According to r2SCAN+rVV10, Cu5Sn4Bi2 in P-3m1 has a unit-cell volume (Z = 1) of 223.2 Å³. At the r²SCAN level, LiTi4N5 in C2/m shows a unit-cell volume of 186.4 Å³ and a number of atoms in the cell of 20. At the r2SCAN+rVV10 level, CdZn2S3 in Cc shows a unit-cell volume of 505.2 Å³ and a number of formula units Z of 4. At the vdW-DF3-opt1 level, BaMgBiH in P4/nmm shows a unit-cell volume (Z = 2) of 204.4 Å³. At the WC level, BaLuO6I in P312 shows a unit-cell volume (Z = 1) of 151.2 Å³. At the r²SCAN level, GdRh2 in Fd-3m shows a unit-cell volume of 427.9 Å³ and a number of atoms in the cell of 24. According to GGA-PBEsol, TiRhCuSn in F-43m has a unit-cell volume of 241.6 Å³ and a number of formula units Z of 4. According to r²SCAN, La2CuO4 in P4/nmm has a unit-cell volume of 195.4 Å³ and a number of formula units Z of 2. At the rVV10 level, C16H48Ge4Tl2P2 in P-1 (remark: doubtful: the cell isn't fully relaxed) shows a unit-cell volume of 743.4 Å³, a number of atoms in the cell of 72 and a volume per atom of 10.33 Å³. At the PET-OMat-S (machine-learned potential) level, KTaO3 in Pm-3m shows a unit-cell volume (5 atoms) of 65.29 Å³ and a volume per atom of 13.06 Å³. According to HSE06+D3, MAX-phase Ti2GaN has a unit-cell volume (8 atoms) of 97.68 Å³ and a volume per atom of 12.21 Å³. According to PET-OMat-S (machine-learned potential), Mn2Au4Cu3 in C2/m has a unit-cell volume of 273.1 Å³ and a number of atoms in the cell of 18. At the r²SCAN level, CsTmSiS4 in P212121 shows a unit-cell volume (28 atoms) of 747.3 Å³. According to r2SCAN+rVV10, Cs2Ba3Ag3Au15 in R3m has a unit-cell volume (hexagonal axes) of 1697 Å³ and a number of atoms in the cell of 69. According to r²SCAN, Sr2FeWO6 in Fm-3m has a unit-cell volume (Z = 4) of 498.9 Å³ and a volume per atom of 12.47 Å³. According to r²SCAN, Cu6Zn3Sn3Se4S8 in Cm has a unit-cell volume of 1001 Å³ and a number of formula units Z of 2. At the r²SCAN level, K3Cu3S4 in P-6m2 shows a unit-cell volume of 245.5 Å³ and a number of atoms in the cell of 10. At the HSE level, LaYO3 in R-3 shows a unit-cell volume (hexagonal axes, Z = 6) of 478.8 Å³. According to SCAN, BeAl27C20As in Cm has a unit-cell volume (98 atoms) of 1136 Å³. At the r²SCAN level, Sn4TeSe7 in R3m shows a unit-cell volume (hexagonal axes) of 1014 Å³, a number of formula units Z of 3 and a volume per atom of 28.16 Å³. At the SevenNet-0 (machine-learned potential) level, Sr3CdO4 in Pm-3m shows a unit-cell volume (Z = 1) of 132.9 Å³ and a volume per atom of 16.62 Å³. At the PET-OMat-S (machine-learned potential) level, α-WB in I41/amd shows a unit-cell volume (Z = 8) of 168.1 Å³. According to GGA-PBE, Co15In4Ge in P4/mmm has a unit-cell volume of 256.6 Å³, a number of atoms in the cell of 20 and a volume per atom of 12.83 Å³. At the GGA-PBE level, cubic ZrN shows a unit-cell volume (Z = 4) of 97.37 Å³ and a volume per atom of 12.17 Å³. According to HSEsol+SOC, BaCu2In in R-3m has a unit-cell volume (hexagonal axes) of 296.4 Å³, a number of formula units Z of 3 and a volume per atom of 24.70 Å³. At the PET-OMat-S+D3(BJ) (machine-learned potential) level, Cd3STe2 in Imm2 shows a unit-cell volume (12 atoms) of 374.5 Å³ and a volume per atom of 31.21 Å³. According to SevenNet-l3i5 (machine-learned potential), Hf2WTiO8 in Immm has a unit-cell volume of 292.4 Å³, a number of atoms in the cell of 24 and a volume per atom of 12.18 Å³. At the HSE06+D3 level, Kr in Fm-3m shows a unit-cell volume (4 atoms) of 220.8 Å³. According to r²SCAN, YSc2Pd3 in P4/mmm has a unit-cell volume (Z = 1) of 114.1 Å³. According to GGA-PBEsol, Hf3Ta2N5 in C2/m has a unit-cell volume of 219.4 Å³, a number of atoms in the cell of 20 and a volume per atom of 10.97 Å³. According to r2SCAN+rVV10, InS in Fm-3m has a unit-cell volume (8 atoms) of 176.3 Å³ and a volume per atom of 22.04 Å³. At the GGA-PBEsol level, Nb2B in Pnnm shows a unit-cell volume (6 atoms) of 87.42 Å³ and a volume per atom of 14.57 Å³.